Q: What does r2SCAN meta-GGA give for AlAuCe [Pnma]?
A: The cerium 5d density of states at the Fermi energy per eV per cerium atom is 0.95, the cerium 4f density of states at the Fermi energy per eV per cerium atom is 0.84, the gold 5d density of states at the Fermi energy per eV per gold atom is 0.10 and the aluminum 3p density of states at the Fermi energy per eV per aluminum atom is 0.71.

Task: estimate the HSE06 hybrid DFT result for MgTe₂Zn [Pna2₁].
Answer: ΔEf -0.8 eV per atom

Q: What does r2SCAN meta-GGA give for Ni2RhZn4 [I4/mmm]?
A: The elastic shear modulus is 56.8 GPa, the E is 151 GPa, the negative ratio of transverse to axial strain is 0.33, the mass per unit volume is 8.41 g/cm^3, the bulk modulus is 146 GPa and the universal anisotropy is 2.6.

Q: What does r2SCAN meta-GGA give for the (023) surface of Hf3FeN [Cmcm]?
A: The surface energy σ is 2.2 J/m^2.

Experiment gives O4PbW (tetragonal, I41/a) a formation enthalpy of -1.936 eV/atom.
Task: estimate the r2SCAN meta-GGA result for raspite-type O₄PbW.
Answer: ΔEf -2.1 eV per atom

Q: What does r2SCAN meta-GGA give for C₆Gd₃Mn₂ [P6₃/m]?
A: The Bader volume averaged over Gd sites is 16.8 Å3, the Bader volume averaged over Mn sites is 12.5 Å3 and the Bader volume averaged over C sites is 11.6 Å3.

Q: What does r2SCAN meta-GGA give for AlNi₂PtSc₄ [R-3m]?
A: The ΔEf is -0.7 eV per atom.

Q: What does PBEsol+SOC give for O₈Sn₂TiV [Immm]?
A: The calculated energy gap is 0.2 eV.

Q: What does r2SCAN meta-GGA give for Ag₃Mg₁₃ [P-6m2]?
A: The ΔEf is -0.1 eV per atom.

Q: What does HSE06 hybrid DFT give for K2Mn2CrO6 [C2]?
A: The calculated Eg^dir is 3.00 eV.

Task: estimate the r2SCAN meta-GGA result for As₂InPd₇Te₂ [I4/mmm].
Answer: N(EF) 0.28 per eV per atom

Q: What does r2SCAN meta-GGA give for Ag3SiF8 [C222] (remark: elastically unstable)?
A: The C44 is 1.9 GPa, the C55 is 7.3 GPa and the C66 is -3.0 GPa.

Q: What does r2SCAN meta-GGA give for CaCo₂O₆ [P-31m] (under uniaxial strain of +2.25% in the [11-20] direction)?
A: The c is 4.996 angstrom, the mass per unit volume is 4.161 g/cm^3 and the mean lateral strain ε_lat is -0.774 %.

Task: estimate the r2SCAN meta-GGA result for B₄HfSc [P6/mmm].
Answer: DOS at the Fermi level (SOC included) 0.21 per eV per atom and E_coh (SOC) 6.80 eV per atom

Task: estimate the r2SCAN, harmonic result for OSn₃Ti₅ [P6₃/mcm].
Answer: phonon cutoff frequency from r2SCAN 435 cm⁻¹, DFT (r2SCAN) frequency of the lowest-lying period-doubling lattice mode (imaginary taken as negative) 56 cm⁻¹, ω_upper/ω_lower of the lowest phonon gap (r2SCAN, 1 if none) 1 and r2SCAN harmonic volumetric specific heat at 298 K 2.281 MJ/(m³·K)

Task: estimate the r2SCAN meta-GGA result for As₅O₁₂Sc₃ [I-43m] (remark: with most of the surface rearranged).
Answer: particle flatness (Wulff model) 1, particle elongation (Gibbs–Wulff construction) 1 and 5 nm particle formation energy -2.164 eV per atom

Q: What does r2SCAN+rVV10 give for Ga₂S₂Te [I4₁md] (T/K = 600)?
A: The median heat-carrier MFP is 77 nm, the median speed of heat-carrying phonons is 2.0 km/s and the τ_median of heat-conducting phonons is 29 ps.

Task: estimate the r2SCAN+rVV10 with HSE06 band edges result for Zr(10-10) (P6₃/mmc)/CsN₃(101) (I4/mcm) (remark: this method failed a lab check: a barrier's change between two metals on one substrate).
Answer: φBn 0.950 eV and φBp 4.45 eV

Task: estimate the r2SCAN meta-GGA result for CaGa₂NiPd [I-4m2].
Answer: volume-normalized absorption cross section of a small nanosphere in water (400–700 nm) 24 μm²/μm³ and volume-normalized absorption cross section of a small nanosphere in water (700–1350 nm) 4.7 μm²/μm³

Q: What does r2SCAN+rVV10 give for Ga₂I₄KNa [P2/m]?
A: The unsigned quadrupole coupling constant (QCC) of Na is 0.191 MHz and the highest-frequency Na NQR line is 0.109 MHz.

Q: What does r2SCAN meta-GGA give for O₄Pd₂Sc [I4₁/a]?
A: The CIELAB lightness L* is 55, the CIELAB a* is 0.00, the CIELAB yellow-blue coordinate b* is -11 and the chroma C* is 11.

Q: What does r2SCAN meta-GGA give for Au₂FePd [P4/mmm]?
A: The volume-normalized absorption cross section of a small nanosphere in water (400–700 nm) is 16 μm²/μm³ and the volume-normalized absorption cross section of a small nanosphere in water (700–1350 nm) is 4.4 μm²/μm³.

Q: What does HSE06 hybrid DFT give for CuSbSe [Pbcn]?
A: The calculated Eg^dir is 0.53 eV.

Task: estimate the r2SCAN meta-GGA result for AgLa₂Pt [P4/mmm].
Answer: Im ε_inter at ħω = 0.5 eV 36, Im ε_inter at ħω = 0.75 eV 21, Im ε_inter at ħω = 1 eV 13, Im ε_inter at ħω = 1.25 eV 11, Im ε_inter at ħω = 1.5 eV 9.6 and Im ε_inter at ħω = 2 eV 15